Calculated properties

At the GGA-PBEsol level, monoclinic LuY$_3$Ba$_4$O$_{10}$ [Cm] (under biaxial strain of -3% in the (010) plane) shows a calculated band gap of 2.5 eV.
According to rev-vdW-DF2, Mo8NbW [P-1] (on the lattice of Mo8CrW) has a calculated band gap of 0.0 eV.
At the r²SCAN level, BaCu3O4 [Cmmm] (at 300 K) shows a median free path (heat carriers) of 8.6 nm, a median speed (heat carriers) of 2.8 km/s and a median lifetime (heat carriers) of 3.9 ps.
According to r²SCAN, rhombohedral Ba$_3$NaSbO$_6$ [R$\bar{3}$c] has a mean on site force constant (Na) of 64 N/m, a mean on site force constant (Ba) of 109 N/m, a mean on site force constant (Sb) of 537 N/m and a mean on site force constant (O) of 143 N/m.
At the r2SCAN+rVV10 level, B2 ErMg(100)/orthorhombic Sb$_2$S$_3$(100) (remark: this method failed a lab check: work of separation) shows a work of separation of 4.39 J/m².
At the r²SCAN level, Rh2O3(II)-type diindium trioxide (calculated at 600 K) shows a lattice thermal conductivity of 5.6 W/(m K), an isotopically pure lattice thermal conductivity of 5.6 W/(m K), a lattice thermal conductivity in 100 nm grains of 3.9 W/(m K), a lattice thermal diffusivity of 1.8 mm²/s, an isochoric heat capacity of 3.16 MJ/(m³ K) and a heat capacity weighted anharmonic linewidth percent of frequency of 4.2.
At the r²SCAN level, monoclinic TaScBa$_2$S$_6$ [P2$_1$/c] shows an energy above hull of 19 meV/atom, a cohesive energy of 5.35 eV/atom, a density of 4.80 g/cm³ and a formation energy with spin-orbit coupling of -1.971 eV/atom.
At the r²SCAN level, trigonal Rb$_2$CsI$_3$ [P$\bar{3}$m1] shows a lowest optical phonon at the zone centre (negative if imaginary) of 36.53 cm⁻¹.